Computed values

r2SCAN+U predicts that tungstia (P63cm, #185) has a unit cell volume of 362.4 Å³, a number of formula units Z of 6 and a volume per atom of 15.10 Å³.

PBEsol predicts that Yb6O6SeS2 (P-31m, #162) has a unit cell volume (Z = 1) of 229.8 Å³.